Simulation summary

Within GGA-PBEsol, IrPt3 (I4/mmm, No. 139) is found to have a unit cell volume (Z = 2) of 118.2 Å³.